DFT results

DFT (PBE) run on trigonal CdSe₂TeZn₂ (P3m1) finished: Debye temperature from elastic wave velocities = 217.1 K